MnCo2Pt9 (space group P4/mmm)
functional: PBEsol+SOC
net moment: 0.83 μB per atom

Nb4Fe5Zn (space group P4/mmm)
functional: r2SCAN
net moment: 0.00 μB per atom

OsBeSi (space group I4mm)
functional: r2SCAN
net moment: 0.00 μB per atom

BiW2Se3SBr2Cl (space group C2)
functional: r2SCAN
net moment: 0.00 μB per atom

Mn2Rh2O7 (space group Fd-3m)
functional: r²SCAN+U
net moment: 0.55 μB per atom

Mn4Si7 (space group P-4c2)
functional: r2SCAN
net moment: 0.00 μB per atom

AuNp(PO4)2 (space group P-1)
functional: r²SCAN+U
net moment: 0.17 μB per atom

TiAg5Hg (space group P4/mmm)
functional: r2SCAN
net moment: 0.00 μB per atom